Simulation summary

Crystal  Space group  System  experiment  Method  Remark  Result
Ba3Al2Sn3  Cmcm  -  -  r²SCAN  -  interband ε2 (0.5 eV) 22; interband ε2 (0.75 eV) 17; interband ε2 (1 eV) 15; interband ε2 (1.25 eV) 15; interband ε2 (1.5 eV) 15; interband ε2 (2 eV) 19
SnVO4  Cmmm  -  -  r²SCAN+U  -  sizes of spin moments (with spin-orbit coupling, V) 0.83 μB; net spin moment (with spin-orbit coupling) 1.00 μB per formula unit
NiAs-type MgSe  P63/mmc  +3% biaxial strain in the (0001) plane  -  r²SCAN  -  strain normal to the (0001) plane -1.036 %
Ta2VSi2C5  P3m1  -  -  r²SCAN  -  density 7.340 g/cm³; mean distance to the nearest neighbour 1.956 Å; lattice constant a 3.189 Å; lattice constant c 13.59 Å; mean distance from the V site to its 4 nearest neighbours 1.955 Å
MgIr2Al2  P4/mbm  -  -  r²SCAN  -  field gradient Vzz (Mg) 3.70 ×10²¹ V/m²; field gradient's asymmetry (Mg) 0.00; quadrupole coupling size (Mg) 17.8 MHz; highest NQR line (Mg) 5.34 MHz; field gradient Vzz (Al) -1.76 ×10²¹ V/m²; field gradient's asymmetry (Al) 0.75
Li3NbO4  Pmn21  T = 600 K  -  r²SCAN  -  median free path (heat carriers) 21 nm; median speed (heat carriers) 3.1 km/s; median lifetime (heat carriers) 6.4 ps
CsRbIn2Br4  C2  -  -  optPBE-vdW  -  hole mass (harmonic mean over directions) 0.693 m_e
Y2CBrCl  P1  -  -  SG4  doubtful: it includes the strain energy of another functional's geometry  formation energy -1.46 eV/atom
CaB2C2  I4/mcm  (100) surface, 10.7 Å film  -  GAM  -  surface electron affinity 3.59 eV
InCl  Cmcm  -  density 4.18 g/cm³ (red form); InCl (P213): cohesive energy 2.95 eV per atom  r²SCAN+rVV10  -  energy above hull 7 meV/atom; cohesive energy 2.98 eV/atom; density 4.44 g/cm³
CuSb2Xe4F20  I-4  -  -  HSE  -  sizes of the largest moments within atomic spheres (Cu) 0.83 μB
HfMn2  P63/mmc  (0001) surface, ending in 3 Mn over Hf  -  r²SCAN  -  work function 4.28 eV
ReAlGe  I4mm  -  -  r²SCAN  -  rms displacement along one axis at 0 K (Re) 0.025 Å; rms displacement along one axis at 0 K (Al) 0.046 Å; rms displacement along one axis at 0 K (Ge) 0.035 Å
TlPuGeS4  P-1  -  -  r²SCAN+rVV10  -  sizes of spin moments (with spin-orbit coupling, Pu) 4.58 μB; net spin moment (with spin-orbit coupling) 4.85 μB per formula unit
Li2Zn2Mo3O12  P-1  -  -  r²SCAN+U  -  shear modulus 22 GPa; Young's modulus 60 GPa
V6IrSi  Pm-3  -  -  r²SCAN+DMFT at 600 K with a fixed double counting, paramagnetic  -  paramagnet's gap by DMFT 0.0 eV; mass enhancement by DMFT 1.20; electronic heat capacity coefficient γ by DMFT, per formula unit 22.9 mJ/(mol K²); largest instantaneous local moment along one axis by DMFT 1.82 μB; paramagnet's largest lasting local moment along one axis by DMFT 0.18 μB